DFT results

Task: estimate the N12 result for Mn₄Ni₅PdCu₂ (I4mm) (remark: doubtful: it includes the strain energy of another functional's geometry).
Answer: energy relative to the composition-weighted average of Mn₂Pd₃Cu and Mn₂Ni₃Cu in their P4/mmm forms 19.09 meV/atom